Computed values

Q: What does r²SCAN+rVV10 give for BaTe$_3$ (barium tritelluride) (space group Pmm2)?
A: The nearest-neighbour spacing d(Te–Te) is 2.97 Å and the NN Ba–Te separation is 3.60 Å.

Q: What does r2SCAN give for the Ca$_2$SnGeSi$_2$O$_{10}$(110) surface (space group P$\bar{1}$)?
A: The surface formation energy is 0.77 J m⁻².

Q: What does r2SCAN give for Hf$_2$Nb$_2$C$_3$ (space group C2/m)?
A: The bulk modulus K is 217 GPa.

Task: estimate the SevenNet-l3i5 (machine-learned potential) result for InAl$_3$As$_3$Bi (space group Amm2).
Answer: E$_f$ -0.25 eV/atom

Task: estimate the r2SCAN result for Zr2Ni2AlBi (space group I-42d).
Answer: volume per atom 18.8 Å³/atom

Q: What does HSE06 give for Al$_4$SnSiTe$_2$ (space group I$\bar{4}$) (keeping the Al$_4$SnSiSe$_2$ lattice)?
A: The average electron effective mass is 0.29 mₑ.

Task: estimate the HSEsol result for TaS$_2$ (tantalum disulfide) (space group R$\bar{3}$m).
Answer: D(E) averaged from about 0.4 eV below to about 0.4 eV above E$_F$ 0.363 states/eV per atom

Q: What does r2SCAN give for Li$_2$PtF$_6$ (lithium hexafluoroplatinate(IV)) (space group P4$_2$/mnm)?
A: The energy above hull (E$_{hull}$) is 0.0 meV/atom, the cohesive energy is 3.92 eV/atom, the ρ is 5.50 g cm⁻³ and the ΔE$_f$ with SOC is -2.366 eV/atom.
Experiment gives Li2PtF6 (Na2SnF6 type, P21/c) a density of 5.33 g/cm³ (direct density measurement).